Calculated properties

Crystal	Space group	Case	Method	Electronic heat capacity coefficient γ [mJ/(mol K²)]
cubic perovskite BaNbO3	Pm-3m	at a pressure of 10 GPa	PBEsol+DMFT	3.965
PtSnMoS6	P3m1	-	PBEsol+DMFT	6.885
MoSe2	P-3m1	on the lattice of NbSe2	PBEsol+DMFT	3.927
Zr3NiLi2Al3	P-62m	-	PBEsol+DMFT	11.349
Hf2NbTe6	C2/m	-	PBEsol+DMFT	12.339
HfCo2Ag	P4/mmm	-	PBEsol+DMFT	32.952
Rh3Ir	Pm-3m	under uniaxial strain of -3% in the [001] direction	PBEsol+DMFT	13.496
CoFe3N4	Fmm2	-	PBEsol+DMFT	15.888
Ni4ZnAl	C2/m	-	PBEsol+DMFT	12.906
Co4Al4Si3Ge	I4mm	-	PBEsol+DMFT	16.28
Co5In2Ni	R3m	-	PBEsol+DMFT	140.40
Nb2CSe2	R-3m	-	PBEsol+DMFT	2.840
NbCu2	P6_3/mmc	(10-10) facet, 4.2 Å slab	PBEsol+DMFT	5.400
CaRuO3	-	(001) film, about 8 Å thick, with S for the outermost O	PBEsol+DMFT	18.855
Mo4Cr3WMn4Si4	P-43m	-	PBEsol+DMFT	58.64
Ti2S3	C2/m	at the lattice parameters of Sc2S3	PBEsol+DMFT	24.850
MnFe3Co2Ni2	Amm2	at a pressure of 10 GPa	PBEsol+DMFT	117.12
Zr5MoN6	P-3m1	-	PBEsol+DMFT	13.96
Co3NiSi8	Pm-3m	(110) plane strained biaxially by +1.5%	PBEsol+DMFT	12.47
TiAlH6	R-3	-	PBEsol+DMFT	7.912
Rh2Al3	P-3m1	-	PBEsol+DMFT	7.175
Mg2RhAl3	R-3m	at a pressure of 15 GPa	PBEsol+DMFT	3.924
Rh2Co	P-3m1	(10-10) facet, 4.6 Å slab	PBEsol+DMFT	46.92
TiAl2	Cmcm	-	PBEsol+DMFT	6.393
V2Pt3	Immm	at a pressure of 4.5 GPa	PBEsol+DMFT	13.155
Cr5Ge3C	P6_3/mcm	under uniaxial strain of -3.6% in the [0001] direction	PBEsol+DMFT	40.284
Y3FeZn2	P4/mmm	-	PBEsol+DMFT	23.808
Sc2Co3Cu2Au2	Fmm2	-	PBEsol+DMFT	68.094
VPtGa	Cmcm	under uniaxial strain of -4.5% in the [010] direction	PBEsol+DMFT	15.525
Cu2Co8Ni	C2/m	-	PBEsol+DMFT	219.1
ScTi2InC	P4/mmm	-	PBEsol+DMFT	9.515
Cu3Au-type VPt3	-	(001) plane strained biaxially by +2%	PBEsol+DMFT	41.84